Simulation summary

CsRbAuP (Ama2) by DFT (LDA) => orientationally averaged effective hole mass (harmonic average) 1.319 mₑ
ordered PbZr0.5Ti0.5O3 (Pmm2, No. 25), (001) biaxial strain, ε = -0.75% by r2SCAN+rVV10 (remark: doubtful) => orientationally averaged effective hole mass (harmonic average) 0.527 mₑ
Ba2Y2Ag2S4TeSe (Amm2) by DFT-PBEsol (remark: doubtful) => orientationally averaged effective hole mass (harmonic average) 0.510 mₑ
Pb5MgSe6 (R32, No. 155) by HLE17 => orientationally averaged effective hole mass (harmonic average) 0.354 mₑ